Simulation summary

## film of AlSn on a-ZrO2
r2SCAN results
remark: a learned potential made the glass
work function of the parted electrode: 4.164 eV
unrelaxed work of separation: 1.630 J/m²

## film of AuTi on a-Al2O3
r2SCAN results
remark: a learned potential made the glass
work function of the parted electrode: 3.903 eV
unrelaxed work of separation: 1.943 J/m²

## film of Rh3Sr on a-Al2O3
r2SCAN results
remark: a learned potential made the glass
work function of the parted electrode: 2.45 eV
unrelaxed work of separation: 1.81 J/m²

## Cd3Al on amorphous HfO2
r2SCAN results
remark: a learned potential made the glass
work function of the parted electrode: 3.993 eV
unrelaxed work of separation: 1.014 J/m²

## film of crystalline V3WN4 on a-ZrO2, interfacial oxygen 7 nm⁻²
r2SCAN results
remark: a learned potential made the glass
work function of the parted electrode: 6.560 eV

## film of crystalline TaAlN2 on a-Al2O3, interfacial oxygen 2 nm⁻²
r2SCAN results
remark: a learned potential made the glass
work function of the parted electrode: 4.588 eV
unrelaxed work of separation: 3.228 J/m²

## film of crystalline V3TiN4 on a-ZrO2
r2SCAN results
remark: a learned potential made the glass
work function of the parted electrode: 3.110 eV
unrelaxed work of separation: 1.990 J/m²

## film of NiSb on a-Al2O3
r2SCAN results
remark: a learned potential made the glass
work function of the parted electrode: 4.529 eV
unrelaxed work of separation: 0.116 J/m²

## film of largely disordered HfNi on a-ZrO2, interfacial oxygen 2 nm⁻²
r2SCAN results
remark: a learned potential made the glass
work function of the parted electrode: 3.730 eV
unrelaxed work of separation: 4.550 J/m²

## film of Ru3Mo on a-Al2O3
r2SCAN results
remark: a learned potential made the glass
work function of the parted electrode: 4.30 eV
unrelaxed work of separation: 1.94 J/m²

## film of largely disordered Ti3Ni on a-Al2O3
r2SCAN results
remark: a learned potential made the glass
work function of the parted electrode: 3.452 eV
unrelaxed work of separation: 4.111 J/m²

## film of largely disordered CaZr on a-HfO2
r2SCAN results
remark: a learned potential made the glass
work function of the parted electrode: 2.916 eV
unrelaxed work of separation: 3.817 J/m²

## film of Tl3La on a-HfO2
r2SCAN results
remark: a learned potential made the glass
work function of the parted electrode: 2.888 eV
unrelaxed work of separation: 1.759 J/m²

## film of CrMn on a-HfO2
r2SCAN results
remark: a learned potential made the glass
work function of the parted electrode: 4.072 eV
unrelaxed work of separation: 3.182 J/m²